Computed values

At the PBEsol + SOC level, PtSbSr in P-6m2, no. 187 shows a resistivity at room temperature with current parallel to a of 20 micro-ohm cm and a resistivity parallel to c at room temperature of 100 micro-ohm cm.
According to r2SCAN, GaNi2Sc3 in P4/mmm, no. 123 has a resistivity at room temperature with current parallel to a of 19 micro-ohm cm and a resistivity parallel to c at room temperature of 40 micro-ohm cm.
At the r2SCAN level, ordered YSb0.2P0.8 in R-3m, no. 166 shows a resistivity at room temperature with current parallel to a of 27 micro-ohm cm and a resistivity parallel to c at room temperature of 100 micro-ohm cm.
At the r2SCAN level, Ti5CN4 in Immm shows a resistivity at room temperature with current parallel to a of 18 micro-ohm cm, a 300 K resistivity in the b direction of 18 micro-ohm cm and a resistivity parallel to c at room temperature of 18 micro-ohm cm.
According to r2SCAN, Rh5Zn4Ga in P4/mmm has a resistivity at room temperature with current parallel to a of 4.3 micro-ohm cm and a resistivity parallel to c at room temperature of 6.3 micro-ohm cm.
According to r2SCAN, CGaTa2 MAX phase in P63/mmc, no. 194 has a resistivity at room temperature with current parallel to a of 15 micro-ohm cm and a resistivity parallel to c at room temperature of 53 micro-ohm cm.
According to r2SCAN, In2MgY3 in Cmmm, no. 65 has a resistivity at room temperature with current parallel to a of 27 micro-ohm cm, a 300 K resistivity in the b direction of 60 micro-ohm cm and a resistivity parallel to c at room temperature of 26 micro-ohm cm.
According to r2SCAN, Al2ScZn in P4/mmm, no. 123 has a resistivity at room temperature with current parallel to a of 7.7 micro-ohm cm and a resistivity parallel to c at room temperature of 7.1 micro-ohm cm.
According to r2SCAN, Pd6SbSc in P4/mmm, no. 123 has a resistivity at room temperature with current parallel to a of 33 micro-ohm cm and a resistivity parallel to c at room temperature of 42 micro-ohm cm.
Measurements on Cu3Si (phase not stated) find a resistivity of 53 μΩ cm (film, 293 K). At the r2SCAN level, tricopper silicide in Cmmm, no. 65 shows a resistivity at room temperature with current parallel to a of 7.1 micro-ohm cm, a 300 K resistivity in the b direction of 7.1 micro-ohm cm and a resistivity parallel to c at room temperature of 6.1 micro-ohm cm.
At the PBEsol level, EuPdTl2 in Cmcm, no. 63 shows a resistivity at room temperature with current parallel to a of 25 micro-ohm cm and a resistivity parallel to c at room temperature of 28 micro-ohm cm.
According to r2SCAN, Bi2CuZr6 in P-62m, no. 189 has a resistivity at room temperature with current parallel to a of 140 micro-ohm cm and a resistivity parallel to c at room temperature of 29 micro-ohm cm.
According to r2SCAN, Al3CaPd2 in P6/mmm, no. 191 has a resistivity at room temperature with current parallel to a of 29 micro-ohm cm and a resistivity parallel to c at room temperature of 12 micro-ohm cm.
At the r2SCAN level, MAX-phase CGaV2 shows a resistivity at room temperature with current parallel to a of 18 micro-ohm cm and a resistivity parallel to c at room temperature of 43 micro-ohm cm.
In the lab, Os (P63/mmc) shows a resistivity of 9.5 μΩ cm (hexagonal close packed, 293 K) and a resistivity of 9.5 μΩ cm (hexagonal, 298 K). According to PBEsol + SOC, Os in P63/mmc has a resistivity at room temperature with current parallel to a of 9.0 micro-ohm cm and a resistivity parallel to c at room temperature of 6.0 micro-ohm cm.
At the PBEsol + SOC level, Al2BaIr in Cmcm, no. 63 shows a resistivity at room temperature with current parallel to a of 32 micro-ohm cm, a 300 K resistivity in the b direction of 120 micro-ohm cm and a resistivity parallel to c at room temperature of 37 micro-ohm cm.